Computed values

r2SCAN+rVV10 run on TlNdS2 in R-3m, at 300 K finished: a-axis lattice thermal conductivity of a single 100 nm grain = 1.9 W m-1 K-1, lattice thermal conductivity along the b axis within a single 100 nm grain = 1.9 W m-1 K-1, grain-interior phonon thermal conductivity parallel to c at 100 nm grain size = 0.83 W m-1 K-1
r²SCAN run on Sr3Zn2P4 in #12, T/K = 600 finished: a-axis lattice thermal conductivity of a single 100 nm grain = 1.2 W m-1 K-1, lattice thermal conductivity along the b axis within a single 100 nm grain = 1.7 W m-1 K-1, grain-interior phonon thermal conductivity parallel to c at 100 nm grain size = 1.1 W m-1 K-1
r²SCAN run on Ba2CaB6O12 in #148, T/K = 300 finished: a-axis lattice thermal conductivity of a single 100 nm grain = 1.8 W m-1 K-1, lattice thermal conductivity along the b axis within a single 100 nm grain = 1.8 W m-1 K-1, grain-interior phonon thermal conductivity parallel to c at 100 nm grain size = 1.2 W m-1 K-1
r²SCAN run on NaNd2RuO6 in #14, T/K = 600 finished: a-axis lattice thermal conductivity of a single 100 nm grain = 1.4 W m-1 K-1, lattice thermal conductivity along the b axis within a single 100 nm grain = 1.6 W m-1 K-1, grain-interior phonon thermal conductivity parallel to c at 100 nm grain size = 1.4 W m-1 K-1
r2SCAN+U run on Sr2NiTeO6 in #14, T/K = 300 finished: a-axis lattice thermal conductivity of a single 100 nm grain = 2.1 W m-1 K-1, lattice thermal conductivity along the b axis within a single 100 nm grain = 2.1 W m-1 K-1, grain-interior phonon thermal conductivity parallel to c at 100 nm grain size = 1.9 W m-1 K-1
r2SCAN+U run on CoPtF6 in #148, T/K = 300 finished: a-axis lattice thermal conductivity of a single 100 nm grain = 5.8 W m-1 K-1, lattice thermal conductivity along the b axis within a single 100 nm grain = 5.8 W m-1 K-1, grain-interior phonon thermal conductivity parallel to c at 100 nm grain size = 7.8 W m-1 K-1
r2SCAN+U run on Sr2FeAl3O8 in #4, T/K = 300 finished: a-axis lattice thermal conductivity of a single 100 nm grain = 1.8 W m-1 K-1, lattice thermal conductivity along the b axis within a single 100 nm grain = 1.6 W m-1 K-1, grain-interior phonon thermal conductivity parallel to c at 100 nm grain size = 1.8 W m-1 K-1
r²SCAN run on KBiO2 in #15, T/K = 300 finished: a-axis lattice thermal conductivity of a single 100 nm grain = 1.6 W m-1 K-1, lattice thermal conductivity along the b axis within a single 100 nm grain = 0.89 W m-1 K-1, grain-interior phonon thermal conductivity parallel to c at 100 nm grain size = 1.6 W m-1 K-1
r²SCAN run on Cd2OSe in #122, T/K = 300 finished: a-axis lattice thermal conductivity of a single 100 nm grain = 2.1 W m-1 K-1, lattice thermal conductivity along the b axis within a single 100 nm grain = 2.1 W m-1 K-1, grain-interior phonon thermal conductivity parallel to c at 100 nm grain size = 1.9 W m-1 K-1
r²SCAN run on 6H-rubidium magnesium hydride, T/K = 300 finished: a-axis lattice thermal conductivity of a single 100 nm grain = 3.5 W m-1 K-1, lattice thermal conductivity along the b axis within a single 100 nm grain = 3.5 W m-1 K-1, grain-interior phonon thermal conductivity parallel to c at 100 nm grain size = 3.2 W m-1 K-1
r2SCAN+U run on Bi2MnF12 in #1, T/K = 300 finished: a-axis lattice thermal conductivity of a single 100 nm grain = 0.90 W m-1 K-1, lattice thermal conductivity along the b axis within a single 100 nm grain = 0.53 W m-1 K-1, grain-interior phonon thermal conductivity parallel to c at 100 nm grain size = 0.78 W m-1 K-1
r2SCAN+U run on double perovskite Dy2NiMnO6, T/K = 600 finished: a-axis lattice thermal conductivity of a single 100 nm grain = 2.6 W m-1 K-1, lattice thermal conductivity along the b axis within a single 100 nm grain = 2.7 W m-1 K-1, grain-interior phonon thermal conductivity parallel to c at 100 nm grain size = 2.7 W m-1 K-1
r2SCAN+rVV10 run on Ca3In2As4 in #58, T/K = 300 finished: a-axis lattice thermal conductivity of a single 100 nm grain = 1.0 W m-1 K-1, lattice thermal conductivity along the b axis within a single 100 nm grain = 1.2 W m-1 K-1, grain-interior phonon thermal conductivity parallel to c at 100 nm grain size = 2.2 W m-1 K-1
r2SCAN+rVV10 run on ordered Mg0.5Cd0.5Se in #7, T/K = 300 finished: a-axis lattice thermal conductivity of a single 100 nm grain = 2.8 W m-1 K-1, lattice thermal conductivity along the b axis within a single 100 nm grain = 1.4 W m-1 K-1, grain-interior phonon thermal conductivity parallel to c at 100 nm grain size = 1.8 W m-1 K-1
r²SCAN run on aluminium nitride in #160, T/K = 600 finished: a-axis lattice thermal conductivity of a single 100 nm grain = 57 W m-1 K-1, lattice thermal conductivity along the b axis within a single 100 nm grain = 57 W m-1 K-1, grain-interior phonon thermal conductivity parallel to c at 100 nm grain size = 41 W m-1 K-1
r2SCAN+rVV10 run on Cs2PdI2Br4 in #139, T/K = 300 finished: a-axis lattice thermal conductivity of a single 100 nm grain = 0.40 W m-1 K-1, lattice thermal conductivity along the b axis within a single 100 nm grain = 0.40 W m-1 K-1, grain-interior phonon thermal conductivity parallel to c at 100 nm grain size = 0.48 W m-1 K-1
r2SCAN+rVV10 run on anticotunnite dirubidium sulfide, T/K = 300 finished: a-axis lattice thermal conductivity of a single 100 nm grain = 0.54 W m-1 K-1, lattice thermal conductivity along the b axis within a single 100 nm grain = 0.63 W m-1 K-1, grain-interior phonon thermal conductivity parallel to c at 100 nm grain size = 0.66 W m-1 K-1
r²SCAN run on Sc2Se3 in C2/m, at 300 K finished: a-axis lattice thermal conductivity of a single 100 nm grain = 3.2 W m-1 K-1, lattice thermal conductivity along the b axis within a single 100 nm grain = 3.0 W m-1 K-1, grain-interior phonon thermal conductivity parallel to c at 100 nm grain size = 2.4 W m-1 K-1
r2SCAN+U run on NiPtO3 in R-3, at 600 K finished: a-axis lattice thermal conductivity of a single 100 nm grain = 8.2 W m-1 K-1, lattice thermal conductivity along the b axis within a single 100 nm grain = 8.2 W m-1 K-1, grain-interior phonon thermal conductivity parallel to c at 100 nm grain size = 5.2 W m-1 K-1
r2SCAN+U run on BiMgCo3O8 in #166, T/K = 600 finished: a-axis lattice thermal conductivity of a single 100 nm grain = 7.9 W m-1 K-1, lattice thermal conductivity along the b axis within a single 100 nm grain = 7.9 W m-1 K-1, grain-interior phonon thermal conductivity parallel to c at 100 nm grain size = 4.7 W m-1 K-1
r²SCAN run on Al4As2O9 in #55, T/K = 300 finished: a-axis lattice thermal conductivity of a single 100 nm grain = 6.6 W m-1 K-1, lattice thermal conductivity along the b axis within a single 100 nm grain = 8.5 W m-1 K-1, grain-interior phonon thermal conductivity parallel to c at 100 nm grain size = 11 W m-1 K-1
r²SCAN run on Sc6IrO12 in R-3, at 300 K finished: a-axis lattice thermal conductivity of a single 100 nm grain = 4.1 W m-1 K-1, lattice thermal conductivity along the b axis within a single 100 nm grain = 4.1 W m-1 K-1, grain-interior phonon thermal conductivity parallel to c at 100 nm grain size = 4.9 W m-1 K-1
r2SCAN+U run on vanadium(IV) oxide in #62, T/K = 300 finished: a-axis lattice thermal conductivity of a single 100 nm grain = 6.3 W m-1 K-1, lattice thermal conductivity along the b axis within a single 100 nm grain = 7.5 W m-1 K-1, grain-interior phonon thermal conductivity parallel to c at 100 nm grain size = 5.8 W m-1 K-1
r²SCAN run on Ag2CuSbS4 in #121, T/K = 300 finished: a-axis lattice thermal conductivity of a single 100 nm grain = 0.88 W m-1 K-1, lattice thermal conductivity along the b axis within a single 100 nm grain = 0.88 W m-1 K-1, grain-interior phonon thermal conductivity parallel to c at 100 nm grain size = 0.53 W m-1 K-1
r2SCAN+U run on Zn2Cr3O8 in #186, T/K = 300 finished: a-axis lattice thermal conductivity of a single 100 nm grain = 5.9 W m-1 K-1, lattice thermal conductivity along the b axis within a single 100 nm grain = 5.9 W m-1 K-1, grain-interior phonon thermal conductivity parallel to c at 100 nm grain size = 3.3 W m-1 K-1
r2SCAN+rVV10 run on RbBi3S5 in #62, T/K = 300 finished: a-axis lattice thermal conductivity of a single 100 nm grain = 0.42 W m-1 K-1, lattice thermal conductivity along the b axis within a single 100 nm grain = 1.4 W m-1 K-1, grain-interior phonon thermal conductivity parallel to c at 100 nm grain size = 0.40 W m-1 K-1
r²SCAN run on ordered CuBSe0.5S1.5 in #5, T/K = 300 finished: a-axis lattice thermal conductivity of a single 100 nm grain = 3.9 W m-1 K-1, lattice thermal conductivity along the b axis within a single 100 nm grain = 3.5 W m-1 K-1, grain-interior phonon thermal conductivity parallel to c at 100 nm grain size = 3.8 W m-1 K-1
r²SCAN run on Fe2GeS4 in Pnma, at 600 K finished: a-axis lattice thermal conductivity of a single 100 nm grain = 0.84 W m-1 K-1, lattice thermal conductivity along the b axis within a single 100 nm grain = 1.1 W m-1 K-1, grain-interior phonon thermal conductivity parallel to c at 100 nm grain size = 1.4 W m-1 K-1
r²SCAN run on InAl(BO3)2 in R-3, at 600 K finished: a-axis lattice thermal conductivity of a single 100 nm grain = 7.2 W m-1 K-1, lattice thermal conductivity along the b axis within a single 100 nm grain = 7.2 W m-1 K-1, grain-interior phonon thermal conductivity parallel to c at 100 nm grain size = 4.7 W m-1 K-1
r²SCAN run on AgZn2GaS4 in #121, T/K = 300 finished: a-axis lattice thermal conductivity of a single 100 nm grain = 2.6 W m-1 K-1, lattice thermal conductivity along the b axis within a single 100 nm grain = 2.6 W m-1 K-1, grain-interior phonon thermal conductivity parallel to c at 100 nm grain size = 2.4 W m-1 K-1
r²SCAN run on SrBiVO5 in #2, T/K = 300 finished: a-axis lattice thermal conductivity of a single 100 nm grain = 2.0 W m-1 K-1, lattice thermal conductivity along the b axis within a single 100 nm grain = 1.7 W m-1 K-1, grain-interior phonon thermal conductivity parallel to c at 100 nm grain size = 2.2 W m-1 K-1
r²SCAN run on Hf2Ru3Sb2 in #160, T/K = 600 finished: a-axis lattice thermal conductivity of a single 100 nm grain = 4.0 W m-1 K-1, lattice thermal conductivity along the b axis within a single 100 nm grain = 4.0 W m-1 K-1, grain-interior phonon thermal conductivity parallel to c at 100 nm grain size = 3.4 W m-1 K-1